BeSiSb2 (I-42d) / HISS+SOC / unit cell volume: 385.6 Å³ / number of formula units Z: 4
intermetallic MnPtBi (P4_2/mmc) / rev-vdW-DF2 / volume of the conventional unit cell (Z = 2): 132.2 Å³ / volume per atom: 22.03 Å³
MgZnO2 (P4/mmm) / LDA / unit-cell volume: 36.94 Å³ / number of formula units Z: 1
rutile-type SiO2 / LDA / volume of the conventional unit cell: 46.14 Å³ / number of formula units Z: 2 / volume per atom: 7.690 Å³
lanthanum lithium aluminum germanide La2Li3AlGe4 (P-4m2) / PET-OMat-S (machine-learned potential) / unit-cell volume: 196.2 Å³ / number of formula units Z: 1
InGaSeS2 (Cmc2_1) / r²SCAN+rVV10 / volume of the conventional unit cell (Z = 4): 467.4 Å³
intermetallic SrPdGa3 (I4mm) / r2SCAN / unit cell volume (10 atoms): 204.3 Å³ / volume per atom: 20.43 Å³
LuNi2B2C (I4/mmm) / PBE / unit cell volume: 127.4 Å³ / number of formula units Z: 2 / volume per atom: 10.62 Å³
W3MoS7O (Pm) / HSE06+D3(BJ) / unit cell volume: 194.0 Å³ / number of atoms in the cell: 12 / volume per atom: 16.17 Å³
lithium barium tantalum nitride Li3Ba2TaN4 (C2/c) / r2SCAN / cell volume (Z = 4): 616.8 Å³ / volume per atom: 15.42 Å³
bismuth aluminum tungsten sulfide Bi3Al3W2S13 (P312) / HSE06+D3 / cell volume V (42 atoms): 903.4 Å³
barium magnesium oxide BaMgO2 (P4/nmm) / OFR2 / unit-cell volume: 118.4 Å³ / number of formula units Z: 2 / volume per atom: 14.79 Å³
intermetallic Y2ScIn3 (P4/mmm) / r2SCAN / cell volume (6 atoms): 150.4 Å³
intermetallic CuAu2Zn6 (C2/m) / r2SCAN / volume of the unit cell: 258.8 Å³ / number of formula units Z: 2
cesium tin chloride Cs2Sn3Cl8 (C2/m) / r²SCAN+rVV10 / unit cell volume (26 atoms): 893.1 Å³
LaIrGe (P63/mmc) / PBEsol / unit cell volume: 130.5 Å³ / number of formula units Z: 2 / volume per atom: 21.75 Å³